According to r2SCAN with HSE06 band edges, O at the F position in lithium hexafluorohafnate (P-31m) (at the defect's most favorable μ limit) has an E_form at the VBM (q = +3) of -1.05 eV, an E_form at the VBM (q = +2) of -1.30 eV, an E_form at the VBM (q = 0) of 2.05 eV and an E_form at the VBM (q = -1) of 6.49 eV.
According to r2SCAN + SOC, LaCo2 (P6/mmm) has an orbital magnetic moment of cobalt with spins along c of 0.056 μ_B and a Co orbital moment for magnetization along the a axis of 0.066 μ_B.
At the DFT (r2SCAN) level, Ni5SiB (P4/mmm) shows a main component Vzz of the EFG tensor at Si of -0.41 ×10²¹ V/m², a ηQ(Si) of 0.00, a main component Vzz of the EFG tensor at B of 0.25 ×10²¹ V/m², a ηQ(B) of 0.00, a B quadrupolar coupling constant CQ (absolute value) of 0.249 MHz and a highest B NQR frequency of 0.124 MHz.
At the DFT (r2SCAN) level, ZrNb5C6 (C2/m) shows a volume of 11.5 Å³/atom.
According to DFT (r2SCAN), W5N6(10-11) surface (P6_3/mcm) has a workfunction of 4.56 eV.
At the r2SCAN+rVV10 with HSE06 band edges level, Si at the Al position in AgMg2AlTe4 (I-42m) (at the defect's most favorable μ limit) shows a formation energy (EF = Eg/2) of 0.89 eV.
At the r2SCAN + SOC level, holes in lanthanum metaphosphate (C222_1) shows a S at carrier concentration 1e+18 cm⁻³ and T = 600 K of 774 μV/K, a S at carrier concentration 1e+19 cm⁻³ and T = 600 K of 576 μV/K, a S at carrier concentration 1e+20 cm⁻³ and T = 600 K of 377 μV/K and a S at carrier concentration 1e+21 cm⁻³ and T = 600 K of 175 μV/K.
At the DFT (r2SCAN) level, Sc6Sb2P (P-62m) shows a N_3d(EF) of Sc in states/(eV·Sc atom) of 0.91, a N_5s(EF) of Sb in states/(eV·Sb atom) of 0.009, a N_5p(EF) of Sb in states/(eV·Sb atom) of 0.088 and a N_3p(EF) of P in states/(eV·P atom) of 0.046.
According to DFT (PBEsol), VTaAl6 (P4/mmm) has a K0 of 133 GPa.
According to DFT (r2SCAN), CdH2SCl2 (Cmc2_1) has a non-SOC r2SCAN band gap of 3.98 eV.
At the r2SCAN+rVV10 level, cubic ZnS(110) on top of Ca2GeO4(010) shows a work of separation per unit area of 1.14 J/m2, a shortest nearest-neighbour distance across the interface of 1.97 Å and an interface dipole Δ of 1.85 eV.
According to DFT-LDA, a sheet of ZrTeSe4 (P2/m) (thickness 1 layer) has an energy of cleavage of 0.27 J/m2.
At the DFT (r2SCAN) level, Ge2O3F2 (P-1) (at 300 K) shows a κL along a in a single 100 nm grain of 6.0 W m⁻¹ K⁻¹, a lattice contribution to the thermal conductivity along b within one grain of size 100 nm of 6.6 W m⁻¹ K⁻¹ and a κL ∥ c (within one 100 nm grain) of 5.7 W m⁻¹ K⁻¹.
At the MEAM (force field) level, Ni8Cu (I4/mmm) (remark: without LO-TO splitting) shows a maximum zone-center phonon frequency (no LO-TO splitting) of 284 cm-1.
At the DFT (r2SCAN) level, matlockite-type praseodymium oxychloride(103) surface (top layer Cl, then PrO, from the bulk band edges) (remark: 4f levels left out) shows a surface EA of 1.40 eV.
At the DFT (r2SCAN) level, ScAg6Zn5 (Cmmm) shows a 400–700 nm absorption cross section per volume of a sphere in water in the small-particle limit of 15 μm²/μm³ and a 700–1350 nm absorption cross section per volume of a sphere in water in the small-particle limit of 3.2 μm²/μm³.
According to MACE-MPA-0 (machine-learned potential), MnFe2Ni (P4/mmm) (+1.6% biaxial strain in the (001) plane) has an E_strain of 4.721 meV/atom and a direction-averaged in-plane stress σip (positive for tension) of 4.073 GPa.
At the DFT (r2SCAN) level, Y3Al2Ge4 (P-1) shows a ρλ product along the least favorable axis of 33.4 ×10⁻¹⁶ Ω m².
According to DFT (r2SCAN), Y2Fe3Sn5 (C2/m) has a largest spin magnetic moment in an atom-centered sphere of 2.67 μ_B and an E(best non-AM order) − E(best AM order) of -56 meV per magnetic atom.
At the DFT (r2SCAN) level, MnPt3Sb8 (R-3) shows a magnetization M of 0.00 Bohr magnetons per atom.
According to r2SCAN+U, CaMg30VO32 (P4/mmm) has an rms atomic displacement of calcium per Cartesian direction at 0 K of 0.039 Å, an rms atomic displacement of magnesium per Cartesian direction at 0 K of 0.047 Å, an rms atomic displacement of vanadium per Cartesian direction at 0 K of 0.036 Å and an rms atomic displacement of oxygen per Cartesian direction at 0 K of 0.051 Å.
According to r2SCAN and r2SCAN+rVV10, cesium tetraphenylborate (I-42m) (remark: signs depend on the cell's orientation) has a linear electro-optic coefficient r41 of -0.59 pm/V and a linear electro-optic coefficient r63 of -0.56 pm/V.
At the DFT (r2SCAN) level, amorphous NiFeCoB (atomic ratio Ni:Fe:Co:B = 53:17:16:14) (remark: a learned potential made the glass; some cells are partly ordered) shows a harmonic heat capacity at 500 K of 0.461 J/g·K and a harmonic heat capacity at 600 K of 0.468 J/g·K.
At the DFT (r2SCAN) level, Ca3In (P6_3/mmc) shows a 400–700 nm absorption cross section per volume of a sphere in water in the small-particle limit of 30 μm²/μm³ and a 700–1350 nm absorption cross section per volume of a sphere in water in the small-particle limit of 4.9 μm²/μm³.
According to DFT (r2SCAN), ZrCoPtIn (F-43m) has a N(EF) including spin-orbit coupling of 0.26 per eV per atom.
According to DFT (PBEsol), YZrTiNi9 (R3m) has a density of electronic states g(E) within roughly 0.4 eV on either side of the Fermi level of 1.075 states/eV per atom.
At the hybrid DFT (HSE06) level, H at an interstitial site in CuAl3P2Se2 (P-4m2) shows a transition level (+1/-1) above Ev of 0.75 eV and a transition level (+1/-1) below Ec of 1.15 eV.
According to G0W0 with spin-orbit coupling, SrLa2Te4 (I-42d) has a computed energy gap of 2.03 eV.
At the DFT (PBEsol) level, the (110) surface of NbMo2 (I4/mmm) (6.7 Å film) shows a workfunction of 4.68 eV.
At the DFT (r2SCAN) level, GdAgS2 (P4_12_12) shows a bulk modulus divided by modulus of rigidity of 2.26, a speed of longitudinal sound waves of 3.79 km s⁻¹, a speed of sound (transverse waves) of 2.00 km s⁻¹, an average speed of sound of 2.23 km s⁻¹, a ΘD of 233 K and a minimal lattice thermal conductivity (k_min) of 0.53 W m⁻¹ K⁻¹.
According to r2SCAN+rVV10, InTaS4 (P2_1) has a computed energy gap of 0.00 eV.
At the phonons alone in r2SCAN, at 300 K level, DyNiSi (Pnma) shows an electron λ_mfp (300 K, r2SCAN) of 3.8 nm.